Computed values

TbRh3Sn2 [P-3m1] by DFT-r2SCAN -> cell volume V 108.9 Å³, number of formula units Z 1
HfC2 [P6/mmm] by rMS-RPBEl -> unit cell volume (3 atoms) 28.94 Å³
La9O9(O3)(O2)4 [Cm] by DFT-r2SCAN -> cell volume (58 atoms) 899.6 Å³, volume per atom 15.51 Å³
orthorhombic sodium silver fluoride NaAgF₂ [Pmmn, no. 59] by DFT-r2SCAN -> conventional cell volume (8 atoms) 106.4 Å³, volume per atom 13.30 Å³
orthorhombic intermetallic AgCu₅ [Cmmm, no. 65] by r2SCAN+SOC -> volume of the unit cell (Z = 2) 149.3 Å³
monoclinic intermetallic SrRh₂Bi₂ [P2₁/m, no. 11] by DFT-r2SCAN -> unit cell volume 242.6 Å³, number of formula units Z 2
cubic scandium hafnium oxide Sc₂Hf₂O₇ [Fd-3m, no. 227] by SevenNet-l3i5 (machine-learned potential) -> unit cell volume (88 atoms) 1071 Å³
trigonal Cd(ClO₄)₂ [P-3m1, no. 164] by optB86b-vdW -> volume of the unit cell (11 atoms) 161.9 Å³, volume per atom 14.72 Å³
orthorhombic intermetallic CaZnAuAl [Cmc2₁, no. 36] by r2SCAN+SOC -> unit-cell volume 314.4 Å³, number of atoms in the cell 16
γ′-Fe4N [Pm-3m] by optB88-vdW -> conventional cell volume 54.10 Å³, number of atoms in the cell 5, volume per atom 10.82 Å³
orthorhombic nickel selenide NiSe [Cmcm, no. 63] by DFT-PBEsol -> cell volume V (8 atoms) 117.9 Å³
Mn3AuZn4 [Cmmm] by WC -> unit cell volume 217.1 Å³, number of atoms in the cell 16
hexagonal zirconium bismuth antimonide Zr₆Bi₂Sb [P-62m, no. 189] by DFT-r2SCAN -> unit cell volume (Z = 1) 212.4 Å³, volume per atom 23.60 Å³
CoPt8 [I4/mmm] by DFT-HSE06 (remark: doubtful) -> conventional cell volume (Z = 2) 269.1 Å³, volume per atom 14.95 Å³
hexagonal intermetallic AuAl [P6/mmm, no. 191] by SCAN -> unit cell volume (Z = 3) 111.3 Å³, volume per atom 18.56 Å³
tetragonal intermetallic Fe₇Al [I4/mmm, no. 139] by MACE-MPA-0 (machine-learned potential) -> unit cell volume (Z = 2) 190.9 Å³